Crystal & Symmetry & Theory & Remark & Result & observed \\
\hline
InIrSe3 & C2/m & r2SCAN+rVV10 & - & energy above hull 58 meV/atom; cohesive energy 4.14 eV/atom; density 7.58 g/cm³; formation energy with spin-orbit coupling -0.465 eV/atom & - \\
Ag5Ni2F12 & C2/m & r2SCAN+U & - & energy above hull 31 meV/atom; density 5.59 g/cm³ & - \\
rhombohedral KTl2AsCl6 & #148 & r2SCAN+rVV10 & - & energy above hull 39 meV/atom; cohesive energy 2.93 eV/atom; density 4.15 g/cm³; formation energy with spin-orbit coupling -1.237 eV/atom & - \\
monoclinic NaUBr4 & #12 & r2SCAN+rVV10 & - & energy above hull 75 meV/atom; cohesive energy 3.88 eV/atom; density 4.82 g/cm³; formation energy with spin-orbit coupling -1.677 eV/atom & - \\
orthorhombic K2GaSb2 & #62 & r2SCAN+rVV10 & - & energy above hull 0.0 meV/atom; cohesive energy 2.62 eV/atom; density 3.70 g/cm³; formation energy with spin-orbit coupling -0.530 eV/atom & K2GaSb2 (orthorhombic): density 3.64 g/cm³ (X-ray density) \\
triclinic CuZn4(TeO3)4Cl2 & #2 & r2SCAN+U & - & energy above hull 0.0 meV/atom; density 4.87 g/cm³; formation energy with spin-orbit coupling -1.343 eV/atom & - \\
triclinic C24H24N6O8S2Zn & #2 & r2SCAN+rVV10 & - & energy above hull 241 meV/atom; cohesive energy 4.90 eV/atom; density 1.86 g/cm³ & - \\
LiPaSeS2 & P21/m & DFT (r2SCAN) & - & energy above hull 31 meV/atom; cohesive energy 4.91 eV/atom; density 5.52 g/cm³; formation energy with spin-orbit coupling -1.641 eV/atom & - \\
monoclinic RbYGeSe3 & #11 & r2SCAN+rVV10 & - & energy above hull 27 meV/atom; cohesive energy 4.32 eV/atom; density 4.39 g/cm³ & - \\
orthorhombic SrHo2CuO5 & #62 & DFT (r2SCAN) & 4f levels left out & energy above hull 28 meV/atom; density 7.94 g/cm³; net moment without 4f moments 0.00 μB per formula unit & - \\
C18H20N2NiO4 & P-1 & r2SCAN+rVV10 & - & energy above hull 210 meV/atom; cohesive energy 4.88 eV/atom; density 1.69 g/cm³ & - \\
K2CoI3Br & P21/m & r2SCAN+U+rVV10 & - & energy above hull 16 meV/atom; density 3.71 g/cm³; formation energy with spin-orbit coupling -1.156 eV/atom & - \\
Na4SiS4 & P-421c & DFT (r2SCAN) & - & energy above hull 9 meV/atom; cohesive energy 3.57 eV/atom; density 2.08 g/cm³ & - \\
monoclinic Li2DySbS4 & #10 & DFT (r2SCAN) & 4f levels left out & energy above hull 30 meV/atom; density 4.33 g/cm³; formation energy with spin-orbit coupling -1.421 eV/atom & - \\
Na2Y2NpSe6 & C2/m & r2SCAN+rVV10 & - & energy above hull 35 meV/atom; cohesive energy 4.78 eV/atom; density 5.16 g/cm³; formation energy with spin-orbit coupling -1.860 eV/atom & - \\
monoclinic C14H6Cl2F4N6 & #14 & r2SCAN+rVV10 & - & energy above hull 345 meV/atom; cohesive energy 5.09 eV/atom; density 1.89 g/cm³ & - \\
monoclinic K2CaP2O6 & #12 & DFT (r2SCAN) & - & energy above hull 0.0 meV/atom; cohesive energy 5.17 eV/atom; density 2.82 g/cm³ & - \\
rhombohedral CoTi4(PO4)6 & #148 & r2SCAN+U & - & energy above hull 0.0 meV/atom; density 3.11 g/cm³ & - \\
triclinic C24H28B2N16O2Sr & #2 & r2SCAN+rVV10 & - & energy above hull 175 meV/atom; cohesive energy 4.99 eV/atom; density 1.49 g/cm³ & - \\
SrCaS2 & P63/mmc & r2SCAN+rVV10 & - & energy above hull 63 meV/atom; cohesive energy 5.00 eV/atom; density 3.19 g/cm³ & - \\
monoclinic GaPSe4 & #14 & r2SCAN+rVV10 & - & energy above hull 0.0 meV/atom; cohesive energy 3.24 eV/atom; density 4.36 g/cm³ & - \\
tetragonal LiZn2GaSe4 & #121 & DFT (r2SCAN) & - & energy above hull 2 meV/atom; cohesive energy 3.14 eV/atom; density 4.74 g/cm³ & - \\
trigonal TlPbUBr6 & #163 & r2SCAN+U & - & energy above hull 29 meV/atom; density 5.19 g/cm³ & - \\
monoclinic Ca2GeSe4 & #4 & r2SCAN+rVV10 & - & energy above hull 58 meV/atom; cohesive energy 4.16 eV/atom; density 4.31 g/cm³ & - \\